Simulation summary

Task: estimate the r²SCAN result for tetragonal Cs4VSe4 (space group P42/nmc) (temperature: 300).
Answer: share of the heat-carrying phonons' scattering that is by four-phonon collisions at 300 K by the Boltzmann equation in r2SCAN 13.0 % and free path beyond which half of the heat is carried at 300 K by the Boltzmann equation in r2SCAN 8.5 nm